Computed values

| compound | symmetry | functional | volume [Å³ per atom] |
|---|---|---|---|
| Eu2O(OH)2 | P-3m1 | r²SCAN+rVV10 | 13.4 |